First-principles data

Compound; Space group; Method; Result
Y10Ga3As3; P-62m; r²SCAN; "resistivity times mean free path along worst axis 65.2 ×10⁻¹⁶ Ω m²; spin polarisation of current 42 %"
Mg5Zr4; I4/mmm; r²SCAN; "lattice constant a 9.814 Å; lattice constant c 4.255 Å; density 3.942 g/cm³; mean distance to the nearest neighbour 3.095 Å; shortest distance from Zr to its first shell of neighbours 3.083 Å; longest distance from Zr to its first shell of neighbours 3.329 Å"